Simulation summary

Li3TmBi2Se6 [#12] | DFT (r2SCAN) | hole mass 11° off the a-axis 0.18 m0 | hole effective mass mh* at 11° from the (001) normal 0.74 m0 | effective mass of holes in the b direction 1.2 m0
ZnInPS [#160] | DFT (r2SCAN) | average volume per atom 22.9 A^3/atom
tetragonal ZnGeAs2(101)/hexagonal MoS2(0001) | r2SCAN+rVV10 | ideal work of separation 0.22 J/m2 | shortest interatomic distance across the interface 2.88 Å | interface dipole potential -0.07 eV
Ga3O3(PO4) [#160], (11-23) surface | DFT (r2SCAN) (remark: may be polar) | surface energy 1.41 J/m2
vanadium monoxide (VO) [#59] | r2SCAN+U | rigidity modulus 105 GPa | Young's modulus E 264 GPa
cubic scandium oxide [#206], S_O | DD-RSH-CAM (remark: further charges may be stable) | charge-state transition level (2+/4+) referenced to the VBM 2.49 eV | charge-state transition level (2+/4+) under the CBM 4.79 eV | charge-state transition level (0/2+) referenced to the VBM 2.85 eV | charge-state transition level (0/2+) under the CBM 4.44 eV
cubic CoAl2O4(110) grown on cubic MgAl2O4(110) | r2SCAN+rVV10 with HSE06 band edges | Ev(CoAl2O4) - Ev(MgAl2O4) 1.81 eV | Ec(CoAl2O4) - Ec(MgAl2O4) -0.372 eV
GdPdP [#194] | DFT (r2SCAN) | nearest-neighbour bond length d(Pd–P) 2.41 Å | nearest-neighbour bond length d(Gd–P) 3.07 Å